Computed values

compound, space group, case, theory, remark, result
rhombohedral Mg2P2Se6, "R-3, rhombohedral", "I substituting for Se (I_{Se}), under the most favorable growth conditions for the defect", r2SCAN+rVV10 with HSE06 band edges, -, formation energy with Fermi level at valence band top (charge +1) 0.45 eV; formation energy with Fermi level at valence band top (charge 0) 2.00 eV; formation energy with Fermi level at valence band top (charge -1) 3.98 eV
monoclinic C10H8Cl4O6Pb, "C2/c, monoclinic", "H monovacancy (V_{H}), 8f site at (0.23, 0.42, 0.75), in equilibrium with the host's decomposition products", r2SCAN+rVV10 with HSE06 band edges, -, formation energy with Fermi level at valence band top (charge +1) -1.26 eV; formation energy with Fermi level at valence band top (charge 0) 1.33 eV; formation energy with Fermi level at valence band top (charge -1) 4.85 eV
orthorhombic La3InO6, "Cmc21, orthorhombic", "interstitial H (H_{i}), under the most favorable growth conditions for the defect", r2SCAN with HSE06 band edges, -, formation energy with Fermi level at valence band top (charge +1) -1.92 eV; formation energy with Fermi level at valence band top (charge -1) 4.39 eV
β-germanium nitride, "P63/m, hexagonal", "Si substituting for N (Si_{N}), Wyck. 6h, x/a = 0.33, y/b = 0.3, z/c = 0.25, μi fixed by equilibrium with the decomposition phases", r2SCAN with HSE06 band edges, -, formation energy with Fermi level at valence band top (charge +2) 2.65 eV; formation energy with Fermi level at valence band top (charge +1) 3.90 eV; formation energy with Fermi level at valence band top (charge 0) 6.79 eV; formation energy with Fermi level at valence band top (charge -1) 10.03 eV
TaVO5, P21/c, "Ta vacancy, site 4e at 0.44 0.75 0.8, in the growth that favours it most", r2SCAN with HSE06 band edges, further charges may be stable, formation energy with Fermi level at valence band top (charge +3) 3.22 eV; formation energy with Fermi level at valence band top (charge +2) 4.97 eV; formation energy with Fermi level at valence band top (charge 0) 7.81 eV; formation energy with Fermi level at valence band top (charge -1) 9.14 eV; formation energy with Fermi level at valence band top (charge -2) 11.96 eV; formation energy with Fermi level at valence band top (charge -3) 14.34 eV
CaSiN2, Pbca, "Al on Si's site, site 8c at 0.18 0.23 0.44, in the growth that favours it most", r2SCAN with HSE06 band edges, further charges may be stable, formation energy with Fermi level at valence band top (charge 0) 2.18 eV; formation energy with Fermi level at valence band top (charge -1) 2.84 eV
orthorhombic Cu2CdGeSe4 (copper cadmium germanium selenide), "Pmn21, orthorhombic", "Se monovacancy (V_{Se}), 4b (0.23 0.85 0.86), allowed μi giving the lowest defect E_form", r2SCAN with HSE06 band edges, further charges may be stable, formation energy with Fermi level at valence band top (charge 0) 1.61 eV
rhombohedral TlCd(NO2)3, "R3, rhombohedral", "Cl substituting for O (Cl_{O}), 9b (0.0, 0.77, 0.29), μi set by the competing phases the host would decompose into", r2SCAN with HSE06 band edges, -, formation energy with Fermi level at valence band top (charge +1) 0.99 eV; formation energy with Fermi level at valence band top (charge 0) 2.08 eV; formation energy with Fermi level at valence band top (charge -1) 4.22 eV
CuAu-ordered GaAs0.5P0.5, -, "As-on-Ga antisite defect (As_{Ga}), under the most favorable growth conditions for the defect", r2SCAN with HSE06 band edges, further charges may be stable, formation energy with Fermi level at valence band top (charge +2) 0.47 eV; formation energy with Fermi level at valence band top (charge +1) 0.87 eV; formation energy with Fermi level at valence band top (charge 0) 1.69 eV
Ag3AuSe2, I4132, "As on Se's site, in the growth that favours it most", r2SCAN with HSE06 band edges, -, formation energy with Fermi level at valence band top (charge 0) 1.16 eV; formation energy with Fermi level at valence band top (charge -1) 1.32 eV
gamma-tricalcium phosphate, -, "Na substituting for Ca (Na_{Ca}), 6c site (0, 0, 0.2), most favorable growth conditions for this defect", r2SCAN with HSE06 band edges, further charges may be stable, formation energy with Fermi level at valence band top (charge 0) 1.22 eV; formation energy with Fermi level at valence band top (charge -1) 2.56 eV
Rb2Ag4S3, C2/m, "Cd on Ag's site, site 4i at 0.49 0 0.63, in the growth that favours it most", r2SCAN with HSE06 band edges, -, formation energy with Fermi level at valence band top (charge +1) 0.09 eV; formation energy with Fermi level at valence band top (charge 0) 1.00 eV
alpha-NaFeO2-type SrHfN2, -, "La substituting for Sr (La_{Sr}), under the most favorable growth conditions for the defect", r2SCAN with HSE06 band edges, "Its formation energy is below zero at every Fermi level, so either the crystal takes up this defect in bulk, or a competing phase that would limit it isn't listed", formation energy with Fermi level at valence band top (charge +1) -1.45 eV; formation energy with Fermi level at valence band top (charge 0) -0.26 eV
Ba2SrWO6, R-3, "Li on Sr's site, in the growth that favours it most", r2SCAN with HSE06 band edges, -, formation energy with Fermi level at valence band top (charge +1) -0.05 eV; formation energy with Fermi level at valence band top (charge 0) 1.36 eV; formation energy with Fermi level at valence band top (charge -1) 2.35 eV
GaSe, P-6m2, "Br on Se's site, site 2g at 0 0 0.35, in the growth that favours it most", r2SCAN+rVV10 with HSE06 band edges, -, formation energy with Fermi level at valence band top (charge +1) 0.16 eV; formation energy with Fermi level at valence band top (charge 0) 1.34 eV; formation energy with Fermi level at valence band top (charge -1) 2.62 eV
Ba3SiO5, I4/mcm, "C on O's site, site 16l at 0.13 0.63 0.34, in the growth that favours it most", r2SCAN with HSE06 band edges, -, formation energy with Fermi level at valence band top (charge 0) 3.40 eV; formation energy with Fermi level at valence band top (charge -1) 5.76 eV